r²SCAN predicts that AlCdF7Sr (space group Cmce) has a computed direct band gap of 5.78 eV.
GGA-PBEsol gives NiW4 (space group I4/m) (-1% biaxial strain in the (001) plane) a N(E) within ~0.2 eV of EF of 0.858 states/eV per atom, an elastic strain energy of 2.714 meV atom⁻¹ and a ⟨σ∥⟩ (tension positive) of -3.056 GPa.
PET-OMAD-S (machine-learned potential) gives Bi4CdIn4S (space group R3m) a wavenumber of the lowest-lying optical phonon at the Brillouin zone centre (negative if imaginary) of 17.12 1/cm.
HSE gives plutonium dodecaboride (PuB12) (space group Fm-3m) (+3% uniaxial strain along [001]) a net spin moment of 0.36 Bohr magnetons per atom.
r2SCAN+rVV10 shifted to the HSE06 gap gives CsYCd2Br8 (space group C2/m) a n∞ of 1.83, an ion-clamped dielectric constant of 3.35, a real refractive index (589 nm) of 1.88, a long-wavelength Δn of 0.060, a birefringence at 589 nm of 0.065 and an Abbe value of 25.
GGA-PBEsol predicts that the (001) surface of BaCu2S2 (space group Pnma) (10.2 Å film) has a surface energy of 0.68 J/m2.
r²SCAN gives Cr11K3S18 (space group C2/m) (at 300 K) an a-axis κph within one 100 nm crystallite of 1.8 W/m-K, an intragrain lattice thermal conductivity along b for a grain size of 100 nm of 7.2 W/m-K and a phonon thermal conductivity in the c direction inside one 100 nm grain of 1.5 W/m-K.
r2SCAN+rVV10 gives PtS3Se3Sn2 (space group Cm) (at 2 GPa) a computed electronic band gap of 0.85 eV.